Simulation summary

We ran r²SCAN+rVV10 on graphene with a cubic SrF₂(111) overlayer (remark: an idealized interface; this method failed its lab check) and found that its inverse areal capacitance of the interface with ions held fixed is 9.7 m²/F and its EOT adder in the frozen-ion approximation is 3.4 angstrom.
We ran r²SCAN+rVV10 on cubic Rh(111) with a cubic SrF₂(111) overlayer (remark: an idealized interface; this method failed its lab check) and found that its inverse areal capacitance of the interface with ions held fixed is 0.2 m²/F and its EOT adder in the frozen-ion approximation is 0.1 angstrom.
When tetragonal TiAl(001) with a rhombohedral LaAlO₃(011̄2) overlayer, which rearranged is calculated with r²SCAN+rVV10 (remark: carriers leaked into the film; an idealized interface; this method failed its lab check), the inverse areal capacitance of the interface with ions held fixed is 0.9 m²/F and the EOT adder in the frozen-ion approximation is 0.3 angstrom.
We ran r²SCAN+rVV10 on cubic Ni(100) with a tetragonal ZrO₂(001) overlayer (remark: an idealized interface; this method failed its lab check) and found that its inverse areal capacitance of the interface with ions held fixed is -0.4 m²/F and its EOT adder in the frozen-ion approximation is -0.2 angstrom.
When W(110) [Im3̄m] with an orthorhombic CaZrO₃(100) overlayer is calculated with r²SCAN+rVV10 (remark: an idealized interface; this method failed its lab check), the inverse areal capacitance of the interface with ions held fixed is -2.6 m²/F and the EOT adder in the frozen-ion approximation is -0.9 angstrom.
We ran r²SCAN+rVV10 on cubic Ag(111) with a rhombohedral Ga₂O₃(0001) overlayer (remark: an idealized interface; this method failed its lab check) and found that its inverse areal capacitance of the interface with ions held fixed is -1.8 m²/F and its EOT adder in the frozen-ion approximation is -0.6 angstrom.